First-principles data

formula & symmetry & functional & result \\
\hline
In4Pd5Sc & P4/mmm & r2SCAN & reflectance at 450 nm 39 %; reflectance at 550 nm 53 %; reflectance at 633 nm 54 %; reflectance at 650 nm 55 % \\
Pd4Sc2CaGe4 & Immm & r2SCAN & compression modulus 122 GPa \\
Cs2HgBr3Cl & Cm & EV93 & calculated minimum vertical band gap 2.763 eV \\
Zn3HfSc2 & P4/mmm & r2SCAN & Fermi-level DOS projected onto Sc 3d orbitals (per eV per Sc atom) 1.12; Fermi-level DOS projected onto Hf 5d orbitals (per eV per Hf atom) 0.94; Fermi-level DOS projected onto Zn 3d orbitals (per eV per Zn atom) 0.017 \\